First-principles data

V₂CrRh₅ (space group Pbam, #55)
functional: r2SCAN
absolute value of the nuclear quadrupole coupling constant of chromium: 6.36 MHz
highest Cr NQR frequency: 3.46 MHz

Ta₂NbGa (space group P4/mmm, #123)
functional: r2SCAN
absolute value of the nuclear quadrupole coupling constant of niobium: 37.1 MHz
highest Nb NQR frequency: 6.18 MHz
V_zz at the Ga nucleus: 2.04 ×10²¹ V/m²
Ga-site field-gradient asymmetry parameter: 0.00
absolute value of the nuclear quadrupole coupling constant of gallium: 8.43 MHz
highest Ga NQR frequency: 4.21 MHz

RbCr₂Cl₆ (space group P-31m, #162)
functional: r²SCAN+U+rVV10
absolute value of the nuclear quadrupole coupling constant of chromium: 19.5 MHz
highest Cr NQR frequency: 9.75 MHz
V_zz at the Cl nucleus: 11.6 ×10²¹ V/m²
Cl-site field-gradient asymmetry parameter: 0.62
absolute value of the nuclear quadrupole coupling constant of chlorine: 22.9 MHz
highest Cl NQR frequency: 12.2 MHz

BaMg₂AgGa (space group I4mm, #107)
functional: r2SCAN
absolute value of the nuclear quadrupole coupling constant of magnesium: 5.64 MHz
highest Mg NQR frequency: 1.63 MHz
V_zz at the Ag nucleus: -6.31 ×10²¹ V/m²
Ag-site field-gradient asymmetry parameter: 0.00
V_zz at the Ga nucleus: 4.38 ×10²¹ V/m²
Ga-site field-gradient asymmetry parameter: 0.00

CaNb2F11 (space group Ibam)
functional: r2SCAN
absolute value of the nuclear quadrupole coupling constant of niobium: 52.5 MHz
highest Nb NQR frequency: 8.09 MHz

Rb₂LiVS₄ (space group Fddd, #70)
functional: r²SCAN+rVV10
absolute value of the nuclear quadrupole coupling constant of lithium: 0.050 MHz
highest Li NQR frequency: 0.026 MHz
V_zz at the V nucleus: 0.57 ×10²¹ V/m²
V-site field-gradient asymmetry parameter: 0.30
absolute value of the nuclear quadrupole coupling constant of vanadium: 0.717 MHz
highest V NQR frequency: 0.152 MHz

RbMgRhCl6 (space group P312)
functional: r²SCAN+rVV10
absolute value of the nuclear quadrupole coupling constant of magnesium: 1.43 MHz
highest Mg NQR frequency: 0.428 MHz
V_zz at the Rh nucleus: 0.70 ×10²¹ V/m²
Rh-site field-gradient asymmetry parameter: 0.00
V_zz at the Cl nucleus: 17.4 ×10²¹ V/m²
Cl-site field-gradient asymmetry parameter: 0.50

glaserite-type Cs₃NaMo₂O₈
functional: r2SCAN
absolute value of the nuclear quadrupole coupling constant of molybdenum: 1.18 MHz
highest Mo NQR frequency: 0.354 MHz